Q: What does r²SCAN+rVV10 give for glassy Hf<sub>21.3</sub>Si<sub>7.3</sub>Zr<sub>4.7</sub>O<sub>66.7</sub> (remark: a learned potential made the glass)?
A: The lattice vibrational entropy at 300 K is 2.27 k_B per atom and the zero-point energy is 75.5 meV per atom.

Task: estimate the PBEsol+DMFT result for the tantalum cobalt silicide Ta<sub>4</sub>CoSi (space group I422).
Answer: γ 15.888 mJ/(mol K²)

Task: estimate the DFT (r2SCAN) result for the Hf-Rh-Cu compound Hf<sub>4</sub>Rh<sub>3</sub>Cu (space group I4/mmm).
Answer: energy above the ground-state hull 62 meV per atom, cohesive energy 6.40 eV/atom, total DOS at the Fermi energy 0.70 per eV per atom, unrenormalised electronic heat capacity coefficient 13.28 mJ/(mol K²), density ρ 13.15 g/cc and formation energy E<sub>f</sub> calculated with spin–orbit coupling (SOC) -0.700 eV/atom

Q: What does DFT (r2SCAN) give for BeZnSi<sub>2</sub>As<sub>4</sub> (space group I-4)?
A: The C<sub>V</sub>,m at 50 K is 38.4 J/(mol K), the C<sub>V</sub>,m at 100 K is 89.6 J/(mol K), the C<sub>V</sub>,m at 200 K is 147.2 J/(mol K), the C<sub>V</sub>,m at 298 K is 171.2 J/(mol K), the C<sub>V</sub>,m at 600 K is 192.0 J/(mol K) and the C<sub>V</sub>,m at 1000 K is 196.8 J/(mol K).

Q: What does DFT (r2SCAN) give for the palladium chromium selenide Pd<sub>2</sub>CrSe<sub>2</sub> (space group Ibam)?
A: The energy above the ground-state hull is 196 meV per atom, the cohesive energy is 3.66 eV/atom, the total DOS at the Fermi energy is 0.30 per eV per atom, the unrenormalised electronic heat capacity coefficient is 3.55 mJ/(mol K²) and the density ρ is 8.24 g/cc.

Task: estimate the PBEsol+DMFT result for Ta7V (space group Pmmm) (-1.6% biaxial strain in the (100) plane).
Answer: γ 28.776 mJ/(mol K²)

Q: What does DFT (r2SCAN) give for the Pd-Ga-Bi compound Pd<sub>12</sub>GaBi<sub>3</sub> (space group P4/mmm)?
A: The energy above the ground-state hull is 16 meV per atom, the cohesive energy is 3.97 eV/atom, the total DOS at the Fermi energy is 0.48 per eV per atom, the unrenormalised electronic heat capacity coefficient is 18.1 mJ/(mol K²), the density ρ is 12.35 g/cc and the formation energy E<sub>f</sub> calculated with spin–orbit coupling (SOC) is -0.251 eV/atom.

Q: What does r²SCAN+rVV10 give for Sb2Te2Se (space group R3m)?
A: The vibrational contribution to the entropy at 50 K is 49.0 J/(mol K), the vibrational contribution to the entropy at 100 K is 112.5 J/(mol K), the vibrational contribution to the entropy at 200 K is 192.0 J/(mol K), the vibrational contribution to the entropy at 298 K is 240.5 J/(mol K), the vibrational contribution to the entropy at 600 K is 326.5 J/(mol K) and the vibrational contribution to the entropy at 1000 K is 390.0 J/(mol K).